Computed values

Formula	Space group	Method	Result
BaSr10Ca2	Fmmm, #69	DFT (r2SCAN)	energy above the convex hull 62 meV atom⁻¹; cohesion energy 1.81 eV atom⁻¹; DOS at the Fermi level 1.07 per eV per atom; unrenormalized Sommerfeld coefficient γ_0 32.9 mJ/(mol K²); theoretical density 2.41 g/cm3
RhHf3S6	R-3, #148	DFT (r2SCAN)	energy above the convex hull 85 meV atom⁻¹; cohesion energy 5.77 eV atom⁻¹; DOS at the Fermi level 0.32 per eV per atom; unrenormalized Sommerfeld coefficient γ_0 7.5 mJ/(mol K²); theoretical density 7.03 g/cm3; formation energy with SOC -1.537 eV atom⁻¹
Ba2GeSbSe5	Cmc21, #36	r2SCAN+rVV10	energy above the convex hull 36 meV atom⁻¹; cohesion energy 4.03 eV atom⁻¹; DOS at the Fermi level 0.07 per eV per atom; unrenormalized Sommerfeld coefficient γ_0 1.62 mJ/(mol K²); theoretical density 5.41 g/cm3; formation energy with SOC -1.266 eV atom⁻¹
TiNb2Ga	P4/mmm, #123	DFT (r2SCAN)	energy above the convex hull 70 meV atom⁻¹; cohesion energy 5.38 eV atom⁻¹; DOS at the Fermi level 0.99 per eV per atom; unrenormalized Sommerfeld coefficient γ_0 9.32 mJ/(mol K²); theoretical density 7.51 g/cm3
Sr2YPd4Sb3	P-4m2, #115	DFT (r2SCAN)	energy above the convex hull 92 meV atom⁻¹; cohesion energy 4.10 eV atom⁻¹; DOS at the Fermi level 0.57 per eV per atom; unrenormalized Sommerfeld coefficient γ_0 13.4 mJ/(mol K²); theoretical density 7.32 g/cm3; formation energy with SOC -0.921 eV atom⁻¹
YSc2ZnO	P4/mmm	DFT (r2SCAN)	energy above the convex hull 45 meV atom⁻¹; cohesion energy 4.75 eV atom⁻¹; DOS at the Fermi level 0.42 per eV per atom; unrenormalized Sommerfeld coefficient γ_0 5.00 mJ/(mol K²); theoretical density 4.81 g/cm3
CaAu3Ge	P4/nmm	DFT (r2SCAN)	energy above the convex hull 26 meV atom⁻¹; cohesion energy 3.74 eV atom⁻¹; DOS at the Fermi level 0.41 per eV per atom; unrenormalized Sommerfeld coefficient γ_0 4.85 mJ/(mol K²); theoretical density 11.15 g/cm3; formation energy with SOC -0.501 eV atom⁻¹
LaAg2Sn2	P21/m, #11	DFT (r2SCAN)	energy above the convex hull 25 meV atom⁻¹; cohesion energy 3.69 eV atom⁻¹; DOS at the Fermi level 0.41 per eV per atom; unrenormalized Sommerfeld coefficient γ_0 4.85 mJ/(mol K²); theoretical density 7.97 g/cm3; formation energy with SOC -0.451 eV atom⁻¹
Y2IrSe	R-3m, #166	DFT (r2SCAN)	energy above the convex hull 85 meV atom⁻¹; cohesion energy 5.87 eV atom⁻¹; DOS at the Fermi level 0.58 per eV per atom; unrenormalized Sommerfeld coefficient γ_0 5.52 mJ/(mol K²); theoretical density 7.75 g/cm3; formation energy with SOC -1.365 eV atom⁻¹
BaCu5In	I-4m2, #119	DFT (r2SCAN)	energy above the convex hull 204 meV atom⁻¹; cohesion energy 3.38 eV atom⁻¹; DOS at the Fermi level 0.32 per eV per atom; unrenormalized Sommerfeld coefficient γ_0 5.32 mJ/(mol K²); theoretical density 7.84 g/cm3
Ba4LuPt3O12	C2/m, #12	DFT (r2SCAN)	energy above the convex hull 5 meV atom⁻¹; cohesion energy 5.30 eV atom⁻¹; DOS at the Fermi level 0.40 per eV per atom; unrenormalized Sommerfeld coefficient γ_0 18.8 mJ/(mol K²); theoretical density 8.37 g/cm3; formation energy with SOC -2.140 eV atom⁻¹
Ca3AuSn3Bi2	P-62m	r2SCAN+rVV10	energy above the convex hull 77 meV atom⁻¹; cohesion energy 3.49 eV atom⁻¹; DOS at the Fermi level 0.45 per eV per atom; unrenormalized Sommerfeld coefficient γ_0 9.54 mJ/(mol K²); theoretical density 7.14 g/cm3; formation energy with SOC -0.604 eV atom⁻¹